DFT results

DFT (PBE) run on LaVBi₃ in Pbcm, No. 57 finished: cell volume V (20 atoms) = 571.8 Å³, volume per atom = 28.59 Å³
DFT (r2SCAN) run on KCu₂VS₄ in Ama2, No. 40 finished: volume of the unit cell = 708.5 Å³, number of formula units Z = 4, volume per atom = 22.14 Å³
r²SCAN+rVV10 run on Ag₄CuI₅ in C2/m, No. 12 finished: conventional cell volume = 1233 Å³, number of atoms in the cell = 40
DFT (r2SCAN) run on Ba2SrTi2O7 in I4/mmm finished: cell volume = 332.9 Å³, number of formula units Z = 2
MACE-MPA-0 (machine-learned potential) run on Sc₄InBN₆ in P3m1, No. 156 finished: unit cell volume = 162.0 Å³, number of atoms in the cell = 12
DFT (r2SCAN) run on ordered W₀.₇₅Mo₀.₂₅ in R-3m, No. 166 finished: conventional cell volume (hexagonal axes) = 190.1 Å³, number of atoms in the cell = 12
DFT (PBEsol) run on Mg₃Be₄STe₆ in R3m, No. 160 finished: unit cell volume (hexagonal axes, 42 atoms) = 1056 Å³
DFT (r2SCAN) run on AlNiF6 in R-3 (remark: doubtful: two programs disagree under PBEsol) finished: unit-cell volume (hexagonal axes) = 261.8 Å³, number of formula units Z = 3
MS2 run on LiPdGa₂ in Fm-3m, No. 225 finished: volume of the unit cell = 225.0 Å³, number of formula units Z = 4
MACE-MPA-0 (machine-learned potential) run on IrMoO₅ in Amm2, No. 38 finished: unit cell volume (Z = 2) = 190.7 Å³, volume per atom = 13.62 Å³
DFT (r2SCAN) run on RbInAs₂O₇ in P-1, No. 2 finished: unit cell volume (44 atoms) = 695.2 Å³
vdW-DF3-opt2 run on Ta₂Co in I4/mcm, No. 140 finished: conventional cell volume (Z = 4) = 182.3 Å³
PET-OMAD-S+D3(BJ) (machine-learned potential) run on RbLi2Br2Cl in Imm2 finished: conventional cell volume = 285.4 Å³, number of atoms in the cell = 12
HSE06+D3 run on CaH2 in Fm-3m finished: volume of the unit cell = 152.0 Å³, number of atoms in the cell = 12
DFT (PBEsol) run on NbW₂Mo₄ in I4mm, No. 107 finished: cell volume (Z = 2) = 220.0 Å³
hybrid DFT (HSE06) run on CaPbHf₂O₆ in Imm2, No. 44 finished: conventional cell volume = 268.1 Å³, number of atoms in the cell = 20
r²SCAN-L run on WVC₂ in Pmm2, No. 25 finished: volume of the conventional unit cell (Z = 1) = 39.83 Å³
PBEsol0 run on CdHg₆Se₇ in R3m, No. 160 finished: volume of the conventional unit cell (hexagonal axes, Z = 3) = 1184 Å³
DFT (r2SCAN) run on Mo2AsS2 in P21/m finished: volume of the conventional unit cell (Z = 2) = 172.5 Å³, volume per atom = 17.25 Å³
DFT (PBE) run on Gd₂O₂Te (gadolinium oxytelluride) in I4/mmm, No. 139 finished: volume of the conventional unit cell (10 atoms) = 200.8 Å³, volume per atom = 20.08 Å³
DFT (r2SCAN) run on GeV₂O₇ in P-42₁m, No. 113 finished: unit cell volume (Z = 2) = 291.4 Å³
DFT (PBEsol) run on Mn₃Ge in Pm-3m, No. 221 finished: cell volume = 46.39 Å³, number of formula units Z = 1
hybrid DFT (HSE06) run on CuCdAlTe₃ in C222₁, No. 20 finished: conventional cell volume (Z = 4) = 721.2 Å³
r²SCAN+U+rVV10 run on CsRbFeI₄ in P-1, No. 2 finished: unit cell volume (14 atoms) = 616.0 Å³
PBE+D3(BJ) run on SnPtSe₄ in P3m1, No. 156 finished: volume of the conventional unit cell = 138.5 Å³, number of atoms in the cell = 6
DFT (r2SCAN) run on β1-Cu3Al in Fm-3m finished: cell volume V (16 atoms) = 193.3 Å³
r²SCAN+U run on LaCoO3 in Pnma finished: unit cell volume (20 atoms) = 238.6 Å³
GFN1-xTB (tight binding) run on ScGa₃O₆ in Cm, No. 8 finished: conventional cell volume = 206.7 Å³, number of atoms in the cell = 20
DFT (PBEsol) run on AlBAs₂ in P-4m2, No. 115 finished: volume of the unit cell = 72.16 Å³, number of atoms in the cell = 4
DFT (r2SCAN) run on MgZn4SeTe4 in Imm2 finished: cell volume V = 564.3 Å³, number of formula units Z = 2, volume per atom = 28.22 Å³
DFT (r2SCAN) run on Au₂SnBi in P-6m2, No. 187 finished: unit cell volume = 98.10 Å³, number of formula units Z = 1
DFT (r2SCAN) run on K₂HfS₃ in C2/m, No. 12 finished: unit cell volume (24 atoms) = 602.2 Å³